{"formula": "tetragonal Ga₃Co₄Ta", "sg": "I4/mmm", "xc": "r2SCAN, with independent particles", "193 nm k value of the film": 2.36, "n_film(193 nm)": 2.23, "thickness needed to block 193 nm light to OD 3 [nm]": 44}
{"formula": "orthorhombic Ti₃CBi", "sg": "Cmcm", "xc": "r2SCAN+rVV10, with independent particles", "193 nm k value of the film": 2.48, "n_film(193 nm)": 1.49}
{"formula": "rhombohedral SnCa₃Te₂Br₄", "sg": "R3m", "xc": "r2SCAN with the gap of HSE06, with independent particles", "193 nm k value of the film": 0.86, "n_film(193 nm)": 1.65}